First-principles data

MgRuIn2 (Cmcm) by DFT (r2SCAN) → absolute value of eQV_zz/h at the ruthenium nucleus 25.1 MHz, highest Ru NQR frequency 7.28 MHz, principal component of the electric field gradient at the indium site -12.9 ×10²¹ V/m², (V$_{xx}$ − V$_{yy}$)/V$_{zz}$ at the In site 0.63, absolute value of eQV_zz/h at the indium nucleus 240 MHz, highest In NQR frequency 38.8 MHz
Mg$_{30}$FeGeO$_{32}$ (P4/mmm) by r²SCAN+U → formation enthalpy -2.90 eV per atom
ZrCuIn (F-43m) by DFT (r2SCAN) → occupation n_4d per Zr atom 3.1, Zr 4d-band center vs. E$_F$ (occupied states) -1.80 eV, occupation n_3d per Cu atom 9.6, Cu 3d-band center vs. E$_F$ (occupied states) -3.59 eV, occupation n_5s per In atom 1.2, In 5s-band center vs. E$_F$ (occupied states) -5.78 eV
Lu$_2$CoRu$_3$ (R$\bar{3}$m) by DFT (r2SCAN) → mean atomic volume 16.4 Å3/atom
ZrSnSe$_4$ (Imm2) by r²SCAN+rVV10 → stiffness coefficient c$_{44}$ 2.9 GPa, stiffness coefficient c$_{55}$ 16.3 GPa, stiffness coefficient c$_{66}$ 25.6 GPa
Ru$_2$Co$_3$Al$_5$ (P4/mmm), neutral antisite Al on the Co sublattice (Al$_\text{Co}$) (8-fold site), vs. pure elements, 40 atoms/cell by DFT-PBEsol → energy of formation 1.09 eV
Ba$_3$ThS$_7$(1 0 0) (Imm2) by r²SCAN+rVV10 → surface energy 0.55 J m-2
V2O3 (C2/c) by r²SCAN+U → energy of the lowest non-altermagnetic order relative to the lowest altermagnetic order -15.9 meV per magnetic atom
In$_{0.5}$Ga$_{0.5}$P/In$_{0.6875}$Al$_{0.1875}$Ga$_{0.125}$As$_{0.125}$P$_{0.875}$ on GaAs(001) by HSE06 + spin-orbit coupling → conduction band offset of In$_{0.6875}$Al$_{0.1875}$Ga$_{0.125}$As$_{0.125}$P$_{0.875}$ with respect to In$_{0.5}$Ga$_{0.5}$P -0.0797 eV, valence band offset of In$_{0.5}$Ga$_{0.5}$P with respect to In$_{0.6875}$Al$_{0.1875}$Ga$_{0.125}$As$_{0.125}$P$_{0.875}$ -0.0638 eV, calculated band gap of In$_{0.5}$Ga$_{0.5}$P 1.94 eV, calculated band gap of In$_{0.6875}$Al$_{0.1875}$Ga$_{0.125}$As$_{0.125}$P$_{0.875}$ 1.80 eV
KLaBaF$_6$ (P3) by DFT (r2SCAN) (remark: doubtful) → K$_0$ 63 GPa
BaSrGaAl (Amm2) by DFT (r2SCAN) → absorptive part ε$_2$ of the interband dielectric function averaged from 800 to 2500 nm 18
PtSnSe (P2$_1$3) by DFT (r2SCAN) → formation enthalpy -0.63 eV per atom
La$_3$FeZn (C2/m) by DFT (r2SCAN) → stiffness coefficient c$_{44}$ 13.5 GPa, stiffness coefficient c$_{55}$ 9.1 GPa, stiffness coefficient c$_{66}$ 12.5 GPa, stiffness coefficient c$_{15}$ 0.1 GPa, stiffness coefficient c$_{25}$ 5.2 GPa, stiffness coefficient c$_{35}$ 1.7 GPa
CaZnSi$_2$O$_6$ clinopyroxene, antisite Zn on the Ca sublattice (Zn$_\text{Ca}$), growth conditions giving the lowest defect formation energy by r²SCAN with HSE06 band edges → formation energy at the VBM for charge state 0 0.44 eV, formation energy at the VBM for charge state -1 6.07 eV, formation energy at the VBM for charge state -2 11.87 eV
ordered Hf$_{0.5}$Zr$_{0.5}$O$_2$(1 0 3) (P$\bar{4}$m2) by DFT (r2SCAN) → surface energy 1.44 J m-2
Sr$_6$Ti$_3$MoO$_{14}$ (Pmm2) by r²SCAN+U → ⟨q$_{Bader}$⟩(Sr) 1.61 e, ⟨q$_{Bader}$⟩(Ti) 2.37 e, ⟨q$_{Bader}$⟩(Mo) 2.32 e, ⟨q$_{Bader}$⟩(O) -1.36 e